First-principles data

crystal, space group, system, theory, remark, result
Pm-3m CsCl(110) on P4mm PbTiO3(100), -, -, r2SCAN+rVV10 with HSE06 band edges, -, VBO (CsCl − PbTiO3) -1.56 eV; CBO (CsCl − PbTiO3) 2.17 eV
AgRu2(P2O7)2, P-1, at 600 K, DFT (r2SCAN), -, cutoff frequency for 50% of the phonon heat transport 119 1/cm; cutoff frequency for 90% of the phonon heat transport 351 1/cm
Ba2Mn2O5, Pbam, at 300 K, r2SCAN+U, -, a-axis lattice thermal conductivity of a single 100 nm grain 3.7 W/m·K; κL along b in a single 100 nm grain 3.3 W/m·K; lattice thermal conductivity κL of an individual 100 nm crystallite along the c axis 5.3 W/m·K
NaGaSnO4, I-4, -, DFT (PBEsol), -, total (electronic + ionic) dielectric constant 6.9
La8Ir4Ag, C2/m, -, DFT (r2SCAN), -, orbital-resolved DOS at EF for La 5d (eV⁻¹ per La atom) 0.82; orbital-resolved DOS at EF for La 4f (eV⁻¹ per La atom) 0.069; orbital-resolved DOS at EF for Ir 5d (eV⁻¹ per Ir atom) 0.12; orbital-resolved DOS at EF for Ag 4d (eV⁻¹ per Ag atom) 0.026
Na2Te2O5, C2/c, Na self-interstitial (Na_i), r2SCAN with HSE06 band edges, further charges may be stable, no. of unpaired electrons for defect charge +1 0.00; no. of unpaired electrons for defect charge 0 1
SrCa(CO3)2, Pmc21, -, DFT (r2SCAN), signs depend on the cell's orientation, r23^ion -0.96 pm/V; r42^ion -0.62 pm/V; r13^ion 0.54 pm/V; r51^ion 0.42 pm/V; r33^ion 0.31 pm/V
La2Zn4Al3Sn, P-4m2, -, DFT (r2SCAN), -, volume 20.7 Å3/atom
FeCo5Ge3, P63/mcm, -, DFT (r2SCAN), -, on-site magnetic moment m_Fe 2.84 μB
Ca2Co5C4, Fmmm, -, DFT (r2SCAN), -, n(Co 3d) per atom summed over filled states 7.7; band center ε_3d − EF of occupied Co states -2.71 eV; n(C 2p) per atom summed over filled states 3.5; band center ε_2p − EF of occupied C states -5.15 eV
CaLa2Rh4Sb3, P-4m2, -, DFT (r2SCAN), -, magnetic moment per atom 0.05 μB/atom
Cl as an interstitial at the interface of C54-TiSi2(010) on Si(001), -, 1.35×10¹⁴ per cm², DFT (r2SCAN), another sort of site lies lower; a lone dopant may differ; an idealized interface; this method failed its lab check, dopant-induced shift of the electron Schottky barrier -0.05 eV
Ir2Sn3, C2/c, -, DFT (r2SCAN), -, minimum iridium–tin bond distance d_min 2.61 Å
Sc3MgAg4, R-3m, (11-20) slab, DFT (r2SCAN), -, work function φ 3.72 eV
Y3Ir2In, P4/mmm, -, DFT (r2SCAN), -, C_abs/V of a small sphere in water (400–700 nm) 20 μm²/μm³; C_abs/V of a small sphere in water (700–1350 nm) 6.7 μm²/μm³
ScNiAl, P-62m, -, PBEsol+DMFT, -, maximum PM-phase persistent d-shell moment 0.036 μB; largest instantaneous d-shell magnetic moment 0.996 μB; mass enhancement m*/m 1.069
Y6Ru2Cu, Immm, -, DFT (r2SCAN), -, density of states at the Fermi energy 0.82 per eV per atom
HgTeI, C2/m, -, r2SCAN+rVV10, -, distance between nearest tellurium atoms 2.79 Å; minimum mercury–tellurium bond distance d_min 2.80 Å; minimum mercury–iodine bond distance d_min 2.84 Å
CuHg2AlS4, I-4, "vacancy on the Hg sublattice (V_Hg), site 2c at 0 0.5 0.25", r2SCAN with HSE06 band edges, -, trap level Et − Ev (1−/0) 0.23 eV; trap depth Ec − Et (1−/0) 1.10 eV; trap level Et − Ev (2−/1−) 0.24 eV; trap depth Ec − Et (2−/1−) 1.10 eV
LaPtGe, Imm2, -, DFT (r2SCAN), -, wavelength at the reflectance minimum 570 nm; R at the reflectance dip 44 %
Pd7In, I4/mmm, "-4.5% uniaxial strain along [001], other dimensions held", MS-B86bl, -, calculated energy band gap 0.00 eV
HfNiP, Pnma, -, DFT (r2SCAN), -, D_calc 10.84 g/cc; E_hull (compound itself excluded from the hull) 47 meV atom⁻¹; cohesive energy of the solid 5.91 eV/atom; total DOS at the Fermi energy 0.44 per eV per atom
FrPuO4, P4/mmm, -, r2SCAN+U, -, E_f -2.30 eV/atom
Cs2TlYF6, Fm-3m, -, hybrid DFT (HSE06), -, "calculated smallest direct band-gap energy Eg,dir 6.30 eV; calculated band gap in the presence of spin-orbit coupling 5.77 eV; calculated lowest direct energy gap with spin–orbit effects 5.90 eV"